{"formula": "Sr2LuTaO6", "sg": "P21/c", "xc": "r2SCAN meta-GGA", "O 2p orbital occupancy per atom": 5.1, "occupied O 2p band centre relative to the VBM [eV]": -1.87}
{"formula": "ordered Cd0.2Zn0.8O", "sg": "I-4m2", "case": "positive charge carriers (holes)", "xc": "HSE06 + spin-orbit coupling", "thermopower S with 1e+18 carriers/cm³ at 900 K [μV K⁻¹]": 807, "thermopower S with 1e+19 carriers/cm³ at 900 K [μV K⁻¹]": 609, "thermopower S with 1e+20 carriers/cm³ at 900 K [μV K⁻¹]": 411, "thermopower S with 1e+21 carriers/cm³ at 900 K [μV K⁻¹]": 220}
{"formula": "Li2CrNbO4", "sg": "P63/mmc", "xc": "r2SCAN meta-GGA", "maximum magnetic moment on an individual atom [μB]": 2.38, "μ_0M_s [T]": 0.00, "magnetic energy difference ΔE = E_other − EFM (lowest-energy other order) [meV per magnetic atom]": -64}
{"formula": "Sc4GaSnN2", "sg": "P-6m2", "xc": "r2SCAN meta-GGA", "Sn 5s orbital occupancy per atom": 1.5, "DOS-weighted average of E − EF over occupied Sn 5s states [eV]": -7.49, "Sn 5p orbital occupancy per atom": 2.9, "DOS-weighted average of E − EF over occupied Sn 5p states [eV]": -2.99, "N 2p orbital occupancy per atom": 4.2, "DOS-weighted average of E − EF over occupied N 2p states [eV]": -4.16}